r²SCAN run on NiScLiSi (F4̄3m) finished: Bader volume averaged over Li sites = 3.0 Å3, Bader volume averaged over Sc sites = 10.7 Å3, Bader volume averaged over Ni sites = 16.9 Å3, Bader volume averaged over Si sites = 21.7 Å3
r²SCAN run on Ca₂Sr₅ (C2/m) finished: Bader volume averaged over Sr sites = 43.8 Å3, Bader volume averaged over Ca sites = 74.7 Å3
r²SCAN run on NiFeSc₂C (P4/mmm) finished: Bader volume averaged over Sc sites = 10.8 Å3, Bader volume averaged over Fe sites = 15.5 Å3, Bader volume averaged over Ni sites = 23.5 Å3, Bader volume averaged over C sites = 12.7 Å3
r²SCAN run on Ni₂CuS₃ (Fdd2) finished: Bader volume averaged over Cu sites = 12.7 Å3, Bader volume averaged over Ni sites = 12.0 Å3, Bader volume averaged over S sites = 21.0 Å3
r²SCAN run on Pt₂V₄CN (P3̄m1) finished: Bader volume averaged over V sites = 8.6 Å3, Bader volume averaged over Pt sites = 19.6 Å3, Bader volume averaged over C sites = 10.2 Å3, Bader volume averaged over N sites = 9.4 Å3
r²SCAN run on GaCu₂Pt₅Y₂ (P4/mbm) finished: Bader volume averaged over Y sites = 13.6 Å3, Bader volume averaged over Pt sites = 20.6 Å3, Bader volume averaged over Cu sites = 11.0 Å3, Bader volume averaged over Ga sites = 13.4 Å3
r²SCAN run on AuSb2O6 (P21/c) finished: Bader volume averaged over Au sites = 16.8 Å3, Bader volume averaged over Sb sites = 9.4 Å3, Bader volume averaged over O sites = 12.6 Å3
r²SCAN run on Mn₁₇Zr₂ (Cm) finished: Bader volume averaged over Zr sites = 16.8 Å3, Bader volume averaged over Mn sites = 15.2 Å3
r²SCAN+rVV10 run on potassium hexaiodoplatinate(IV) (P4/mnc) finished: Bader volume averaged over K sites = 23.2 Å3, Bader volume averaged over Pt sites = 18.6 Å3, Bader volume averaged over I sites = 44.6 Å3
r²SCAN+U+rVV10 run on Fe₂CoKBr₈ (P1) finished: Bader volume averaged over K sites = 22.9 Å3, Bader volume averaged over Co sites = 11.7 Å3, Bader volume averaged over Fe sites = 13.6 Å3, Bader volume averaged over Br sites = 36.6 Å3
r²SCAN+U run on Zn₂NpO₁₀P₂ (C2/m) finished: Bader volume averaged over Zn sites = 9.2 Å3, Bader volume averaged over Np sites = 14.5 Å3, Bader volume averaged over P sites = 2.8 Å3, Bader volume averaged over O sites = 15.2 Å3
r²SCAN+rVV10 run on CdYbRb₂As₂ (P4̄m2) finished: Bader volume averaged over Rb sites = 30.6 Å3, Bader volume averaged over Yb sites = 18.0 Å3, Bader volume averaged over Cd sites = 23.9 Å3, Bader volume averaged over As sites = 40.1 Å3
r²SCAN run on AgPd₄Se (P2₁/m) finished: Bader volume averaged over Pd sites = 16.4 Å3, Bader volume averaged over Ag sites = 16.4 Å3, Bader volume averaged over Se sites = 18.1 Å3
r²SCAN run on Al₄FeZr (Pmma) finished: Bader volume averaged over Zr sites = 16.5 Å3, Bader volume averaged over Fe sites = 30.1 Å3, Bader volume averaged over Al sites = 12.1 Å3
r²SCAN+rVV10 run on PdLa₂Se₃ (Pnma) finished: Bader volume averaged over La sites = 21.8 Å3, Bader volume averaged over Pd sites = 20.1 Å3, Bader volume averaged over Se sites = 28.3 Å3
r²SCAN run on BaInSn4 (Immm) finished: Bader volume averaged over Ba sites = 28.8 Å3, Bader volume averaged over In sites = 27.1 Å3, Bader volume averaged over Sn sites = 32.6 Å3
r²SCAN run on ScPtAs (F-43m) finished: Bader volume averaged over Sc sites = 10.8 Å3, Bader volume averaged over Pt sites = 24.3 Å3, Bader volume averaged over As sites = 22.5 Å3
r²SCAN run on YPt2Ge2 (P4/nmm) finished: Bader volume averaged over Y sites = 15.7 Å3, Bader volume averaged over Pt sites = 23.0 Å3, Bader volume averaged over Ge sites = 15.2 Å3
r²SCAN run on Sc5Zr4Ag (P4/mmm) finished: Bader volume averaged over Sc sites = 14.6 Å3, Bader volume averaged over Zr sites = 32.4 Å3, Bader volume averaged over Ag sites = 27.6 Å3
r²SCAN run on Cu₁₄NiSi (Amm2) finished: Bader volume averaged over Ni sites = 11.4 Å3, Bader volume averaged over Cu sites = 11.3 Å3, Bader volume averaged over Si sites = 12.8 Å3
r²SCAN run on silver selenate (I4̄2m) finished: Bader volume averaged over Ag sites = 19.5 Å3, Bader volume averaged over Se sites = 8.2 Å3, Bader volume averaged over O sites = 15.3 Å3
r²SCAN run on Ta₂TiB₆ (P6/mmm) finished: Bader volume averaged over Ti sites = 8.3 Å3, Bader volume averaged over Ta sites = 11.3 Å3, Bader volume averaged over B sites = 8.2 Å3
r²SCAN run on WNbSi₄ (C2/m) finished: Bader volume averaged over Nb sites = 13.2 Å3, Bader volume averaged over W sites = 15.6 Å3, Bader volume averaged over Si sites = 13.8 Å3
r²SCAN run on ZnAg₂BaF₈ (P1̄) finished: Bader volume averaged over Ag sites = 16.9 Å3, Bader volume averaged over Ba sites = 24.5 Å3, Bader volume averaged over Zn sites = 8.8 Å3, Bader volume averaged over F sites = 14.3 Å3